DFT results

PaIrS$_{4}$ in #66 by r²SCAN -> distance between the nearest iridium and sulfur atoms 2.41 Å, distance between the nearest protactinium and sulfur atoms 2.62 Å
Rh$_{5}$Co$_{8}$Ni$_{3}$ in #156, Pt$_{Co}$ center (site 1 of 8), 12.5% Pt by AM05 -> electronic DOS in a window of about ±0.4 eV centered on the Fermi energy 1.223 states/eV per atom, spin polarisation of the electronic states near the Fermi level -25.02 %, net spin magnetic moment per cell 15.8 μB, maximum local spin moment 1.787 μB
WMoRh in #107 by r²SCAN -> absorptive part of the interband relative permittivity at 3 eV 26, absorptive part of the interband relative permittivity at 5 eV 13
rock-salt indium(III) arsenide, on the lattice of InP by LDA -> electronic DOS in a window of about ±0.2 eV centered on the Fermi energy 0.507 states/eV per atom, mean Fermi speed 9.117 10⁵ m/s, arithmetic mean of the Voigt and Reuss shear moduli 42.24 GPa, Hill-averaged Young's modulus 113.6 GPa, elastic modulus C$_{11}$ 259.0 GPa, elastic modulus C$_{12}$ 52.83 GPa [experimental value: unstrained InAs (F-43m): shear modulus 28 GPa, Young's modulus 76 GPa (polycrystal)]